Computed values

With DFT-PBEsol, we obtain for tetragonal Co-Cu compound Co3Cu (I4/mmm) (remark: another spin order may be lower) a total magnetic moment of 4.91 μB per formula unit. With r2SCAN+rVV10, we obtain for monoclinic thallium antimonide (C2/m) a total magnetic moment of 0.00 μB per formula unit. With DFT-r2SCAN, we obtain for triclinic Sr2Re3O12Cl (P-1) a total magnetic moment of 0.00 μB per formula unit. Calculations on orthorhombic CaEu2YbAs2O (Immm) with DFT-r2SCAN yield a total magnetic moment of 13.99 μB per formula unit.